First-principles data

Q: What does DFT-r2SCAN give for Y2Cu7 (space group R-3m)?
A: The net magnetic moment μ is 0.0 μ_B/atom.

Q: What does r2SCAN with HSE06 band edges give for Mg on Ga's site in SrGa2O4 (space group P21/c) (site 4e at 0.3 0.59 0.89) (remark: further charges may be stable)?
A: The emission linewidth at room temperature for electron capture by the 0 charge state is 0.78 eV.

Q: What does r2SCAN+rVV10 give for triclinic SbOF3 (space group No. 2)?
A: The C45 is -2.1 GPa, the C46 is -0.1 GPa and the C56 is 3.1 GPa.

Q: What does DFT-r2SCAN give for tetragonal Pd2Ag(105) (space group No. 139)?
A: The WF is 4.8 eV.

Task: estimate the DFT-HSE06 result for tetragonal iron oxyfluoride (FeOF) (space group No. 88).
Answer: calculated smallest valence-to-conduction band separation at the same k-point 3.74 eV

Task: estimate the DFT-r2SCAN result for orthorhombic Y2Au3Al5 (space group No. 72).
Answer: reflectance (λ = 450 nm) 49 %, reflectance (λ = 550 nm) 47 %, reflectance (λ = 633 nm) 49 % and reflectance (λ = 650 nm) 49 %

Task: estimate the r2SCAN+rVV10 result for tetragonal CsRbI2 (space group No. 123).
Answer: CBM effective mass 0.30 mₑ

Q: What does r2SCAN shifted to the HSE06 gap give for Cs2Ti6O13 (space group C2/m)?
A: The refractive index at 589 nm for light polarized along b is 2.17, the n(589 nm) for E ⊥ bc is 2.17 and the refractive index nc at 589 nm is 2.26.

Task: estimate the DFT-r2SCAN result for ZrCoBi (space group F-43m).
Answer: E_hull 0.0 meV atom⁻¹, E_coh per atom 4.65 eV atom⁻¹, theoretical density 10.09 g/cm3 and energy of formation including the spin-orbit interaction -0.375 eV atom⁻¹

Q: What does DFT-r2SCAN give for tetragonal Ho5Ir3 (space group No. 130)?
A: The number of electrons in occupied 5d states per Ho atom is 2.0, the occupied Ho 5d band center relative to the Fermi level is -2.60 eV, the number of electrons in occupied 5d states per Ir atom is 8.1 and the occupied Ir 5d band center relative to the Fermi level is -2.77 eV.

Task: estimate the r2SCAN with HSE06 band edges result for Si_i in thortveitite-type scandium disilicate (remark: further charges may be stable).
Answer: number of unpaired electrons in the +4 charge state 0.00, number of unpaired electrons in the +2 charge state 0.00, number of unpaired electrons in the +1 charge state 1 and number of unpaired electrons in the 0 charge state 0.00

Q: What does DFT-r2SCAN give for CuFe3Cr8S16 (space group P-4m2)?
A: The Fe–S nearest-neighbor distance is 2.28 Å, the Cu–S nearest-neighbor distance is 2.29 Å and the Cr–S nearest-neighbor distance is 2.39 Å.

Task: estimate the r2SCAN+rVV10 result for monoclinic C14H17NO5 (space group No. 4).
Answer: C–H nearest-neighbor distance 1.08 Å, C–O nearest-neighbor distance 1.21 Å, O–N nearest-neighbor distance 1.22 Å and minimum C–C interatomic distance 1.39 Å

Task: estimate the PET-OMat-S (machine-learned potential) result for orthorhombic Eu2SnSeTe2 (space group No. 71).
Answer: Voigt–Reuss–Hill shear modulus 21.09 GPa, Young's modulus E in the Hill approximation 53.49 GPa, νH 0.268, polycrystalline P-wave velocity 3.241 km s⁻¹, shear sound speed (polycrystalline) 1.823 km s⁻¹ and θD from elastic constants 188.3 K

Q: What does DFT-r2SCAN give for a (411) slab of cubic silica (SiO2) (space group No. 217)?
A: The surface energy σ is 1.4 J m⁻².
In the lab, SiO2 (phase not stated) shows a mean surface energy of 0.3 J/m².

Q: What does MACE-MPA-0 (machine-learned potential) give for S_Se in rhombohedral Pd3Se2 (space group No. 146) (1 in 14)?
A: The substitution energy E_sub is 0.3 eV.

Task: estimate the HISS result for Cd4ZnSTe4 (space group R3m).
Answer: calculated smallest direct gap 1.518 eV and hole conductivity effective mass (directional harmonic mean) 0.297 mₑ

Q: What does DFT-r2SCAN give for tetragonal Sc4AuAl3 (space group No. 123)?
A: The absorption cross section per unit volume of a small sphere in water from 400 to 700 nm is 17 μm²/μm³ and the absorption cross section per unit volume of a small sphere in water from 700 to 1350 nm is 4.6 μm²/μm³.

Q: What does DFT-r2SCAN give for tetragonal Pt2AuAl (space group No. 123)?
A: The reflectance (λ = 450 nm) is 57 %, the reflectance (λ = 550 nm) is 64 %, the reflectance (λ = 633 nm) is 67 % and the reflectance (λ = 650 nm) is 67 %.

Q: What does DFT-r2SCAN give for trigonal Sc2SeO6 (space group No. 150)?
A: The E(VB) − E(VB−1) is 0.00 eV.

Task: estimate the DFT-r2SCAN result for tetragonal BaAg2O4 (space group No. 88) (at 300 K).
Answer: lattice thermal conductivity along the a axis 9.5 W m-1 K-1, b-axis lattice thermal conductivity 9.5 W m-1 K-1 and lattice thermal conductivity along [001] 10 W m-1 K-1

Task: estimate the DFT-r2SCAN result for tetragonal Zr3RuZn2 (space group No. 123).
Answer: Zr–Ru nearest-neighbor distance 2.83 Å and Zr–Zn nearest-neighbor distance 2.87 Å

Q: What does r2SCAN+rVV10 give for cubic LiCuGa2 (space group No. 225)?
A: The net magnetic moment μ is 0.0 μ_B/atom.

Q: What does DFT-HSE06 give for La4Ni3Sb8 (space group Fmm2)?
A: The near-Fermi-level density of states (DOS, window half-width ≈ 0.4 eV) is 0.390 states/eV per atom.